DFT results

DFT (r2SCAN) gives As₂MnW [Pmn2₁] a states at Fermi level with spin-orbit coupling of 0.30 per eV per atom.
DFT (r2SCAN) predicts that Au₃YZn₃ [R-3] has a states at Fermi level with spin-orbit coupling of 0.27 per eV per atom.
DFT (r2SCAN) predicts that Ga₂PdPt₉ [P4/mmm] has a states at Fermi level with spin-orbit coupling of 0.86 per eV per atom.
DFT (r2SCAN) predicts that BaNi₂Sb₂ [C2/m] has a states at Fermi level with spin-orbit coupling of 0.65 per eV per atom.
DFT (r2SCAN) gives Au₇Ba₂Ga₁₂ [P-3] a states at Fermi level with spin-orbit coupling of 0.36 per eV per atom.
DFT (r2SCAN) predicts that C₂Hf₄SnZn [P-6m2] has a states at Fermi level with spin-orbit coupling of 0.30 per eV per atom.
r2SCAN+rVV10 gives NiPo₂ [P-3m1] a states at Fermi level with spin-orbit coupling of 0.57 per eV per atom.
DFT (r2SCAN) predicts that Ag₂SbTe [Amm2] has a states at Fermi level with spin-orbit coupling of 0.34 per eV per atom.